Calculated properties

Y3Co3Si7 (space group Amm2, #38)
functional: r2SCAN meta-GGA
electron-phonon interaction constant λ_el-ph: 0.81
share of the total EPC constant due to the three lowest-frequency phonon branches: 47 %
critical temperature for superconductivity: 5.3 K
anisotropic T_c: 6.0 K
T_c^McMillan: 6.1 K
Tc (Allen-Dynes): 6.4 K

Be on AlGaAs2(110)
functional: r2SCAN meta-GGA
interfacial energy: 1.73 J m-2

SrCa3Sn4O12 (space group Pm, #6)
functional: r2SCAN meta-GGA
elastic constant C11: 265 GPa
elastic constant C12: 103 GPa
elastic constant C13: 119 GPa
elastic constant C22: 282 GPa
elastic constant C23: 102 GPa
elastic constant C33: 288 GPa

Sr4BiSbTe (space group I212121, #24)
functional: r2SCAN+rVV10
heat of formation: -1.46 eV/atom

Sr4Zr4O11 (space group Pm, #6)
functional: r2SCAN meta-GGA
clamped-ion dielectric permittivity ε(∞): 6.63
vibrational part of the static dielectric constant: 36.6
RI: 2.58
birefringence δ: 0.196
normal-incidence reflectivity from ε_∞: 0.194
electronic part of the polarisability (α_el): 43.4 Å³ per formula unit

Cu2GeTe3 (space group Cc)
functional: r2SCAN+rVV10
ρ × λ (worst axis): 432 ×10⁻¹⁶ Ω m²

C7H8BrNO2S (space group P21/c, #14)
functional: HSE06 hybrid DFT
calculated E_gap: 4.80 eV

SrBe3O4 (space group P-62c, #190), nitrogen dopant on an oxygen site (NO), site 6g at 0.33 0 0
functional: r2SCAN with HSE06 band edges
unpaired-spin count for q = +2: 1
unpaired-spin count for q = 0: 1
unpaired-spin count for q = -1: 0.00

Ba3Rh7P2 (space group R-3m, #166)
functional: r2SCAN meta-GGA
partial DOS of Ba 5d states at E_F per eV and Ba atom: 0.33
partial DOS of Rh 4d states at E_F per eV and Rh atom: 0.66
partial DOS of P 3p states at E_F per eV and P atom: 0.34

HfCoSi (space group Pnma, #62), dilute boron dopant on a silicon site (BSi)
functional: r2SCAN meta-GGA
enthalpy of solution at saturation: 0.93 eV
misfit volume ΔV: -7.3 Å³ per solute atom

amorphous Si2N2O, Mn on Si's site, mean over sites
functional: r2SCAN meta-GGA
remark: the same calculation in HSE06 failed its lab check in oxides; a learned potential made the glass
ε(0/+) − E_v: 0.10 eV
acceptor ionization energy (-/0): 1.36 eV
ε(2-/-) − E_v: 2.92 eV

C15 LaRh2, nickel dopant on a rhodium site (NiRh), 1 in 16
functional: HISS
remark: doubtful: the average over energy may be far from the value at the Fermi level itself, and can even change the other way
density of electronic states g(E) within roughly 0.4 eV on either side of the Fermi level: 0.376 states/eV per atom

La3BSb (space group Pm-3m, #221)
functional: r2SCAN meta-GGA
heat of formation: -0.57 eV/atom

antiperovskite La3AlN
functional: r2SCAN, quasi-harmonic to first order
mean linear thermal expansion coefficient at 300 K from r2SCAN: 7.94 ppm/K
linear thermal expansivity α averaged from 300 K to 1000 K using the r2SCAN meta-GGA: 8.4 ppm/K
average Grüneisen parameter at 300 K (r2SCAN): 1.09
α_V B_T (300 K, r²SCAN): 1.62 MPa/K

Rb2K4Zn2O5 (space group C2/m, #12)
functional: r2SCAN meta-GGA
electron effective mass along a direction 2° from [10−1]: 0.40 m₀
b-axis electron effective mass: 0.44 m₀
electron effective mass along [101]: 0.51 m₀

LaCeTh2N4 (space group P2/m, #10)
functional: r2SCAN meta-GGA
nearest-neighbour bond length d(Th–N): 2.52 angstrom
nearest-neighbour bond length d(Ce–N): 2.65 angstrom
nearest-neighbour bond length d(La–N): 2.68 angstrom

Sc3Cd2In (space group P4/mmm, #123)
functional: DFT-LDA
remark: doubtful: it includes the strain energy of another functional's geometry
heat of formation: -0.42 eV/atom

rubidium hypophosphite (RbH2PO2) (space group Pnma, #62), positive charge carriers (holes)
functional: r2SCAN with spin–orbit coupling
remark: The holes are so heavy that they may hop rather than move in bands, which the calculation assumes
thermopower at 600 K for a doping level of 1e+18 cm⁻³: 806 μV K⁻¹
thermopower at 600 K for a doping level of 1e+19 cm⁻³: 607 μV K⁻¹
thermopower at 600 K for a doping level of 1e+20 cm⁻³: 408 μV K⁻¹
thermopower at 600 K for a doping level of 1e+21 cm⁻³: 205 μV K⁻¹

Cd2UO5 (space group C2/c, #15)
functional: r2SCAN shifted to the HSE06 gap
real part of the refractive index for E ∥ c at 589 nm: 2.00
refractive index n along [010] at λ = 589 nm: 2.12
refractive index along a* (λ = 589 nm): 2.13

Sr2MnMoN4 (space group Pmmn)
functional: r2SCAN meta-GGA
electron effective mass along the a axis: 0.49 m₀
b-axis electron effective mass: 2.1 m₀
m_e*[001]: 4.3 m₀

N2TeSe2 (space group C2/m)
functional: r2SCAN+rVV10
convex hull distance ΔE_hull: 33 meV/atom
E_coh: 3.49 eV/atom
ρ: 4.03 g/cm3
energy of formation including the spin-orbit interaction: 0.013 eV/atom

Sr2AuAl7 (space group P4mm, #99)
functional: r2SCAN meta-GGA
N(E_F) including spin-orbit coupling: 0.25 per eV per atom

quadruple perovskite CaCu3Cr4O12
functional: HSE06 hybrid DFT
largest absolute integrated magnetization in any Cr atomic sphere: 2.29 μB

Ni3In2S2 (space group R-3m), (01-12) surface, ending in NiIn2 over S and, on the other side, ending in S over 2 Ni
functional: r2SCAN meta-GGA
avg. surface energy γ_s: 0.89 J m-2
average isotropic surface stress (positive = tensile): 0.9 N/m